DFT results

## Sc6Ir2B in No. 131
DFT (r2SCAN) results
ρ_calc: 6.54 g cm⁻³
energy relative to competing phases: 106 meV atom⁻¹
cohesive energy: 5.62 eV atom⁻¹
density of states at the Fermi energy: 0.74 per eV per atom

## RhPdPt2 in No. 123
DFT (r2SCAN) results
rhodium 4d occupation number per atom: 8.2
centroid of the occupied Rh 4d PDOS (EF = 0): -2.51 eV
palladium 4d occupation number per atom: 9.2
centroid of the occupied Pd 4d PDOS (EF = 0): -3.14 eV
platinum 5d occupation number per atom: 8.9
centroid of the occupied Pt 5d PDOS (EF = 0): -3.47 eV

## Ru2SeS3 in No. 4, free carriers (electrons)
r2SCAN + spin-orbit coupling results
remark: The undoped crystal's own electrons and holes change the coefficient by 10 μV/K or more up to 10¹⁹ per cm³ at 900 K, and the second set's often at heavier doping and lower temperature too. Those values hang on the gap, and on giving electrons and holes the same relaxation time. r2SCAN usually makes a gap too narrow. HSE06 gives these bands a gap of 1.45 eV
absolute Seebeck coefficient S(T = 300 K) at doping level N = 1e+18 cm⁻³: -364 uV/K
absolute Seebeck coefficient S(T = 300 K) at doping level N = 1e+19 cm⁻³: -177 uV/K
absolute Seebeck coefficient S(T = 300 K) at doping level N = 1e+20 cm⁻³: -52 uV/K

## Ti4TaNb2 in P-1
DFT (r2SCAN) results
remark: metallic, and in good metals electrons carry most of the heat
bulk modulus divided by modulus of rigidity: 3.45
longitudinal sound velocity: 5.01 km/s
vt: 2.29 km/s
vm: 2.58 km/s
Debye temperature θD: 296 K
lower limit of lattice thermal conductivity: 0.79 W/(m K)